r2SCAN, from the optical spectrum run on HoIn (Pm-3m, #221) finished: plasma energy of the free electrons = 4.14 eV
hybrid DFT (HSE06) run on Sr2YGaCr2O7 (Ima2) finished: calculated band gap = 2.8 eV
DFT (r2SCAN) run on Nb3N2 (R-3c) finished: field gradient Vzz (Nb) = 4.91 ×10²¹ V/m², field gradient's asymmetry (Nb) = 0.54, quadrupole coupling size (Nb) = 38.0 MHz, highest NQR line (Nb) = 6.18 MHz, field gradient Vzz (N) = -0.14 ×10²¹ V/m², field gradient's asymmetry (N) = 0.00
DFT (r2SCAN) run on Ir3Te4Se2 (C2/m, #12) finished: interband ε2 (0.5 eV) = 13, interband ε2 (0.75 eV) = 16, interband ε2 (1 eV) = 18, interband ε2 (1.25 eV) = 15, interband ε2 (1.5 eV) = 12, interband ε2 (2 eV) = 14
r2SCAN+rVV10 run on CsNaCdSe2 (I-4m2, #119) finished: hole mass (in the ab plane) = 3.4 m_e, hole mass (along c) = 0.46 m_e
r2SCAN+rVV10 run on Ba2TiS4 (Pnma, #62) finished: mean on site force constant (Ba) = 58 N/m, mean on site force constant (Ti) = 339 N/m, mean on site force constant (S) = 113 N/m
DFT (r2SCAN) run on kyawthuite (BiSbO4), temperature: 300 K finished: lattice thermal conductivity (a) = 5.5 W/(m K), lattice thermal conductivity (b) = 3.8 W/(m K), lattice thermal conductivity (c) = 6.0 W/(m K)
PBEsol+DMFT run on RuGa2 (Fddd, #70) finished: largest lasting moment of a d shell in the paramagnet = 0.000 μB, largest instantaneous moment of a d shell = 1.460 μB